Calculated properties

Q: What does r²SCAN+rVV10 shifted to the HSE06 gap give for Ba$_{3}$GaBi$_{3}$ (Cmce, No. 64)?
A: The refractive index at long wavelengths is 3.54, the electronic permittivity is 12.5, the refractive index at 589 nm is 3.83, the birefringence at long wavelengths is 0.194, the birefringence at 589 nm is 0.225 and the onset of direct absorption at 1 per μm is 0.81 eV.

Task: estimate the r²SCAN result for Co₂HoSi₂ (I4/mmm).
Answer: unscreened plasma energy of free electrons 4.10 eV, least unscreened plasma energy over polarisations 3.48 eV, lowest plasmon 17.62 eV, plasmonic quality −ε1/ε2 at 633 nm 0.20, sunlight absorbed by an opaque piece 45 % and daylight through a 10 nm film 39 %

Task: estimate the r²SCAN+rVV10 with HSE06 band edges result for CaO$_{2}$(001) (I4/mmm)/CaO(100) (Fm-3m), coincidence cell 2.
Answer: valence offset (film less substrate) -0.791 eV and conduction offset (film less substrate) -0.993 eV

Q: What does r²SCAN give for delta-Pu (Fm-3m)?
A: The reflectance (450 nm) is 68 %, the reflectance (550 nm) is 66 %, the reflectance (633 nm) is 71 % and the reflectance (650 nm) is 71 %.